DFT results

## PbCoHBP2O9 (P-1)
r²SCAN+U results
C11: 106 GPa
C12: 44.6 GPa
C13: 42.7 GPa
C22: 106 GPa
C23: 58.1 GPa
C33: 133 GPa